compound	symmetry	theory	DOS at the Fermi level [per eV per atom]
ZnMnTiS4	Imma	DFT-r2SCAN	0.28
MgHf2Ir3	P4/mmm	DFT-r2SCAN	0.36
Fe3Ni12Ga	P4/mmm	DFT-r2SCAN	0.53
V6MnRu	Amm2	DFT-r2SCAN	0.78
trigonal Ca₆Sr₁₀Ba	P3̄1m	DFT-r2SCAN	0.87
VSnSb	Fddd	DFT-r2SCAN	0.55
monoclinic Cu₇Rh₃	C2/m	DFT-r2SCAN	0.94
ScHf2Zr7	Immm	DFT-r2SCAN	0.94
Fe5Sn7	I4mm	DFT-r2SCAN	0.51
Ta3Ga2C	P4132	DFT-r2SCAN	0.24
quadruple perovskite Fe₄CdCu₃O₁₂	-	r2SCAN+U	0.093
tetragonal Ir₃CrLa₂As₄	P4̄m2	DFT-r2SCAN	0.39